Calculated properties

At the PET-OMat-S (machine-learned potential) level, monoclinic Ta2NbAsO10 (Cm, No. 8) shows a lowest optical phonon frequency at Γ (imaginary shown as negative) of 24.85 cm⁻¹.

At the DFT-PBEsol level, cubic Sc3AlPb (Pm-3m, No. 221) shows a lowest optical phonon frequency at Γ (imaginary shown as negative) of 25.45 cm⁻¹.

According to DFT-HSE06, AgCu2Br4 (I-4) has a lowest optical phonon frequency at Γ (imaginary shown as negative) of 37.66 cm⁻¹.

According to DFT-PBEsol, orthorhombic Ga3InNAs3 (Pmm2, No. 25) has a lowest optical phonon frequency at Γ (imaginary shown as negative) of 43.26 cm⁻¹.

According to DFT-PBEsol, rhombohedral YGaCO (R-3m, No. 166) has a lowest optical phonon frequency at Γ (imaginary shown as negative) of 87.74 cm⁻¹.

At the GFN1-xTB (tight binding) level, orthorhombic ordered Si0.5Ge0.5 (Imm2, No. 44) (-1.6% (001) biaxial strain) shows a lowest optical phonon frequency at Γ (imaginary shown as negative) of 78.85 cm⁻¹.

At the DFT-HSE06 level, cubic Y3AlC (Pm-3m, No. 221) (remark: doubtful: differences from other cells or methods may come from unequal k-meshes, smearings or other settings) shows a lowest optical phonon frequency at Γ (imaginary shown as negative) of 113.9 cm⁻¹.

According to DFT-r2SCAN, V2Fe3Al (P4/mmm) has a lowest optical phonon frequency at Γ (imaginary shown as negative) of 155.3 cm⁻¹.

At the SevenNet-0 (machine-learned potential) level, tetragonal CoNi2Cu (P4/mmm, No. 123) (using the CoPt2Cu cell parameters) shows a lowest optical phonon frequency at Γ (imaginary shown as negative) of 62.30 cm⁻¹.

At the DFT-HSE06 level, tetragonal BaFeRhP2 (I-4m2, No. 119) (-0.5% [001] uniaxial strain) shows a lowest optical phonon frequency at Γ (imaginary shown as negative) of 88.20 cm⁻¹.

According to DFT-HSE06, orthorhombic HfTi3CN (Amm2, No. 38) has a lowest optical phonon frequency at Γ (imaginary shown as negative) of 88.19 cm⁻¹.

At the SevenNet-l3i5 (machine-learned potential) level, wolframite-type FeVO4 shows a lowest optical phonon frequency at Γ (imaginary shown as negative) of 123.9 cm⁻¹.